Calculated properties

With SevenNet-l3i5 (machine-learned potential), we obtain for Li<sub>2</sub>InGaSe<sub>2</sub>Te<sub>2</sub> (space group C2) a frequency of the lowest Γ-point optical mode (negative values denote imaginary frequencies) of 53.37 cm^-1.
Calculations on Cd<sub>6</sub>ZnS<sub>7</sub> (space group R3m) with DFT (r2SCAN) yield a frequency of the lowest Γ-point optical mode (negative values denote imaginary frequencies) of 22.85 cm^-1.
Calculations on Ni2In-type MnCoGe (biaxially strained by +2.4% in the (10-10) plane) with hybrid DFT (HSE06) yield a frequency of the lowest Γ-point optical mode (negative values denote imaginary frequencies) of -46.74 cm^-1.
Calculations on titanium ditelluride (TiTe<sub>2</sub>) (space group I4/mmm) with rVV10 yield a frequency of the lowest Γ-point optical mode (negative values denote imaginary frequencies) of -45.75 cm^-1.